Calculated properties

## W-Ni-Ga compound WNi12Ga3 (P4/mmm, #123)
r2SCAN meta-GGA results
theoretical bandgap energy: 0.0 eV

## rubidium chloride RbCl3 (R-3m, #166), fixed KCl3 cell
PBEsol+D3(BJ) results
theoretical bandgap energy: 2.5 eV

## CaPuO4 (R-3m)
HSE06 hybrid DFT results
theoretical bandgap energy: 1.5 eV

## Rb2CsSiF7 (P4/mbm, #127)
HSE06 hybrid DFT results
theoretical bandgap energy: 7.8 eV

## YPd2B2C (I4/mmm)
PBEsol+DMFT results
theoretical bandgap energy: 0.0 eV
lab value: band gap = 0 eV (a metal, no gap)

## Ru-Zn compound Ru3Zn (P-6m2, #187), (10-10) biaxial strain, ε_∥ = +2%, ε_⊥ = 0
SCAN+rVV10 results
theoretical bandgap energy: 0.0 eV

## β-CuCNS (R3m, #160), (10-10) biaxial strain, ε_∥ = -3%, ε_⊥ = 0
WC results
theoretical bandgap energy: 2.1 eV
lab value: CuCNS (β, R3m): optical gap = 3.6 eV (p-type, absorption edge at 345 nm, diffuse reflectance)

## CaHfAs2O8 (I-4m2, #119)
HSE06 hybrid DFT results
theoretical bandgap energy: 5.7 eV

## radium tin fluoride RaSnF4 (P4/nmm, #129)
r2SCAN+rVV10 results
theoretical bandgap energy: 3.8 eV

## magnesium nickel oxide Mg2NiO3 (Immm, #71), uniaxial strain ε = -0.5% along [100]
HSE06 hybrid DFT results
theoretical bandgap energy: 5.3 eV

## rubidium sodium neptunium selenide Rb2NaNpSe4 (P2/m, #10)
HSE06 hybrid DFT results
theoretical bandgap energy: 0.9 eV

## W2Mo2Se3S5 (Cm, #8)
optB88-vdW results
theoretical bandgap energy: 0.9 eV